We ran r2SCAN+D4 on Cu3TaTe2Se2 (#35) and found that its unit cell volume is 385.8 Å³ and its number of atoms in the cell is 16.
When LuHfNO2 (#74) is calculated with MACE-MPA-0 (machine-learned potential), the unit cell volume (Z = 4) is 255.8 Å³.
We ran PET-OMAD-S (machine-learned potential) on Pb2ZrSnO6 (I4mm) and found that its unit cell volume (20 atoms) is 280.3 Å³.
When Nb3S2 (#139) is calculated with vdW-DF2, the unit cell volume (10 atoms) is 197.1 Å³.
We ran AM05 on Ba8NBi4F (C2/m) and found that its unit cell volume (Z = 2) is 1058 Å³.
When Sn4AsSe7 (#8) is calculated with r2SCAN+rVV10, the unit cell volume (24 atoms) is 626.9 Å³.
When Ru2Al3 (I4/mmm) is calculated with HSE06, the unit cell volume (10 atoms) is 134.1 Å³.
We ran PET-MAD-S 1.6 (machine-learned potential) on PbZnSSe (R-3m) and found that its unit cell volume (hexagonal axes, Z = 6) is 535.5 Å³ and its volume per atom is 22.31 Å³.
We ran r²SCAN on CsCaAuHg3 (#156) and found that its unit cell volume is 189.7 Å³ and its number of atoms in the cell is 6.
We ran r²SCAN on AcAg (#221) and found that its unit cell volume is 61.80 Å³ and its number of formula units Z is 1.
When LuBi2O4Cl (#123) is calculated with PBEsol+D3, the unit cell volume is 125.9 Å³ and the number of atoms in the cell is 8.
When Tm4CrSi (#124) is calculated with PBE, the unit cell volume (12 atoms) is 293.5 Å³.